DFT results

According to r²SCAN, Fe₂As₃ (space group R3̄c) has a net moment of 0.00 μB/atom.
According to r²SCAN, Pb₂ZrTiO₆ (PZT 50/50) (space group Fm3̄m) has a net moment of 0.00 μB/atom.
At the r²SCAN level, Ti2VZnC (space group P4/mmm) shows a net moment of 0.00 μB/atom.
According to HSE03, layered lithium chromium oxide (+1.6% axial strain along [0001] at fixed cross-section) (remark: not the ground state) has a net moment of 0.75 μB/atom.
According to LDA, orthorhombic LuFeO₃ has a net moment of 0.20 μB/atom. Measurements on it find a saturation moment per atom of 0.0108 μB (orthoferrite, in a saturating field, weak ferromagnetic moment of canted antiferromagnet).
At the r²SCAN level, NdInOSe2 (space group P4/nmm) (at 1.5 GPa) shows a net moment of 0.60 μB/atom.
According to r²SCAN+rVV10, LiTlPuCl₆ (space group P3̄1c) has a net moment of 0.44 μB/atom.
At the r²SCAN level, Ti₄CrCo₁₀Ge₅ (space group R3̄m) shows a net moment of 0.60 μB/atom.
At the MS-PBEl level, VO₃ (space group R3̄m) shows a net moment of 0.00 μB/atom.
At the r²SCAN level, Sc4Ru2ZnAl (space group P4/mmm) shows a net moment of 0.00 μB/atom.
At the r²SCAN level, MnNi3 (space group Pmmm) shows a net moment of 1.40 μB/atom. As measured, MnNi3 (Cu3Au type (L1_2), Pm-3m) has a saturation moment per atom of 1.02 μB.
At the LDA level, PtPd₃Fe₄ (space group I4/mmm) (ferromagnetic) shows a net moment of 1.58 μB/atom.